First-principles data

the InAs/In0.5625Ga0.4375As heterojunction, pseudomorphic on InP(001) was studied in HSE06+SOC, where its conduction-band offset (In0.5625Ga0.4375As minus InAs) equals 0.148 eV, its valence-band offset (InAs minus In0.5625Ga0.4375As) equals 0.134 eV, its computed energy gap of InAs equals 0.319 eV and its computed energy gap of In0.5625Ga0.4375As equals 0.601 eV.

Within HSE06+SOC, the In0.9375Ga0.0625As0.9375Sb0.0625/In0.3125Al0.1875Ga0.5As0.8125Sb0.1875 heterojunction, pseudomorphic on In0.5Al0.5As(001) is found to have a conduction-band offset (In0.3125Al0.1875Ga0.5As0.8125Sb0.1875 minus In0.9375Ga0.0625As0.9375Sb0.0625) of 0.520 eV, a valence-band offset (In0.9375Ga0.0625As0.9375Sb0.0625 minus In0.3125Al0.1875Ga0.5As0.8125Sb0.1875) of 0.148 eV and a computed energy gap of In0.3125Al0.1875Ga0.5As0.8125Sb0.1875 of 0.885 eV.

Within HSE06+SOC, Si0.125Ge0.875/Si0.5Ge0.5 on Si(001) is found to have a conduction-band offset (Si0.5Ge0.5 minus Si0.125Ge0.875) of -0.152 eV, a valence-band offset (Si0.125Ge0.875 minus Si0.5Ge0.5) of 0.399 eV, a computed energy gap of Si0.125Ge0.875 of 0.534 eV and a computed energy gap of Si0.5Ge0.5 of 0.781 eV.

the BaZrO3/SrZrO3 heterojunction, pseudomorphic on LaInO3(001) was studied in a dielectric-dependent hybrid+SOC (remark: this method failed a lab check: barrier for electrons), where its conduction-band offset (SrZrO3 minus BaZrO3) equals 0.515 eV.

ZnSe/Zn0.1875Mg0.8125Se on Zn0.625Mg0.375Se(001) was studied in HSE06+SOC, where its conduction-band offset (Zn0.1875Mg0.8125Se minus ZnSe) equals 0.308 eV, its valence-band offset (ZnSe minus Zn0.1875Mg0.8125Se) equals 0.726 eV, its computed energy gap of ZnSe equals 2.19 eV and its computed energy gap of Zn0.1875Mg0.8125Se equals 3.23 eV.

Within HSE06+SOC, the Ge0.9375Sn0.0625/ZnSe heterojunction, pseudomorphic on Ge(110) (remark: this method failed a lab check: barrier for electrons) is found to have a conduction-band offset (ZnSe minus Ge0.9375Sn0.0625) of 0.140 eV.

Within HSE06+SOC, the InAs/In0.3125Al0.125Ga0.5625As0.5Sb0.5 heterojunction, pseudomorphic on InAs0.625P0.375(001) is found to have a conduction-band offset (In0.3125Al0.125Ga0.5625As0.5Sb0.5 minus InAs) of 0.563 eV, a valence-band offset (InAs minus In0.3125Al0.125Ga0.5625As0.5Sb0.5) of -0.282 eV, a computed energy gap of InAs of 0.312 eV and a computed energy gap of In0.3125Al0.125Ga0.5625As0.5Sb0.5 of 0.593 eV.

the GaP/In0.25Ga0.75P heterojunction, pseudomorphic on GaP(001) was studied in HSE06+SOC, where its conduction-band offset (In0.25Ga0.75P minus GaP) equals -0.063 eV, its valence-band offset (GaP minus In0.25Ga0.75P) equals -0.133 eV, its computed energy gap of GaP equals 2.218 eV and its computed energy gap of In0.25Ga0.75P equals 2.022 eV.

the LaInO3/SrHfO3 heterojunction, pseudomorphic on SrHfO3(001) was studied in a dielectric-dependent hybrid+SOC (remark: this method failed a lab check: barrier for electrons), where its conduction-band offset (SrHfO3 minus LaInO3) equals 0.958 eV.

Within HSE06+SOC, the GaAs/In0.375Al0.625P heterojunction, pseudomorphic on GaAs(110) is found to have a conduction-band offset (In0.375Al0.625P minus GaAs) of 0.092 eV, a valence-band offset (GaAs minus In0.375Al0.625P) of 0.796 eV, a computed energy gap of GaAs of 1.304 eV and a computed energy gap of In0.375Al0.625P of 2.192 eV.

Within HSE06+SOC, the GaAs0.8125Sb0.1875/In0.3125Al0.6875As0.5Sb0.5 heterojunction, pseudomorphic on InP(001) is found to have a conduction-band offset (In0.3125Al0.6875As0.5Sb0.5 minus GaAs0.8125Sb0.1875) of 0.752 eV, a valence-band offset (GaAs0.8125Sb0.1875 minus In0.3125Al0.6875As0.5Sb0.5) of 0.051 eV, a computed energy gap of GaAs0.8125Sb0.1875 of 0.590 eV and a computed energy gap of In0.3125Al0.6875As0.5Sb0.5 of 1.393 eV.

Within HSE06+SOC, Si0.03125Ge0.96875/Si0.15625Ge0.84375 on Si0.03125Ge0.96875(001) is found to have a conduction-band offset (Si0.15625Ge0.84375 minus Si0.03125Ge0.96875) of 0.0299 eV, a valence-band offset (Si0.03125Ge0.96875 minus Si0.15625Ge0.84375) of 0.0800 eV, a computed energy gap of Si0.03125Ge0.96875 of 0.746 eV and a computed energy gap of Si0.15625Ge0.84375 of 0.856 eV.

Within a dielectric-dependent hybrid+SOC, the LaScO3/LaSc0.25In0.75O3 heterojunction, pseudomorphic on LaSc0.25In0.75O3(001) (remark: this method failed a lab check: barrier for electrons) is found to have a conduction-band offset (LaSc0.25In0.75O3 minus LaScO3) of -0.559 eV.

the InAs/GaSb heterojunction, pseudomorphic on AlSb(001) was studied in HSE06+SOC, where its conduction-band offset (GaSb minus InAs) equals 0.812 eV, its valence-band offset (InAs minus GaSb) equals -0.521 eV, its computed energy gap of InAs equals 0.175 eV and its computed energy gap of GaSb equals 0.466 eV. As measured, the interface of GaSb with InAs has a valence band offset of 0.51 eV (GaSb's edge is the higher, 300 K, from measured broken-gap overlap plus InAs gap). As measured, the interface of InAs with GaSb has a conduction band offset of 0.88 eV (GaSb's edge is the higher, 300 K).

Within a dielectric-dependent hybrid+SOC, the SrHfO3/BaHf0.5Ti0.5O3 heterojunction, pseudomorphic on SrHfO3(001) (remark: this method failed a lab check: barrier for electrons) is found to have a conduction-band offset (BaHf0.5Ti0.5O3 minus SrHfO3) of -1.762 eV.

Within HSE06+SOC, the Al0.625Ga0.375P/Al0.125Ga0.875P heterojunction, pseudomorphic on GaP(110) is found to have a conduction-band offset (Al0.125Ga0.875P minus Al0.625Ga0.375P) of 0.310 eV, a valence-band offset (Al0.625Ga0.375P minus Al0.125Ga0.875P) of -0.283 eV, a computed energy gap of Al0.625Ga0.375P of 2.199 eV and a computed energy gap of Al0.125Ga0.875P of 2.226 eV.